DFT results

[r2SCAN+SOC] eta-AuSn4 (space group Ccce): density of states within about 0.2 eV of the Fermi energy = 0.411 states/eV per atom
[r2SCAN+rVV10] Au3InTiTe4 (space group P-43m): electron effective mass = 1.70 m0
[r2SCAN+U] EuMoO4 (space group I4_1/a): mean Eu spin moment together with the spin it induces in its surroundings = 6.99 Bohr magnetons
[PBEsol] Y3Cu (space group P4/mmm), Au substituting for Cu, 12.5% Au: density of states within about 0.4 eV of the Fermi energy = 1.307 states/eV per atom